Calculated properties

| Formula | Space group | System | Functional | Formation enthalpy [eV] |
|---|---|---|---|---|
| YRh4Si2 | P4_2/mnm, #136 | neutral rhodium on the silicon site, relative to the pure elements, supercell of 28 atoms | PET-OMAD-S (machine-learned potential) | 2.7 |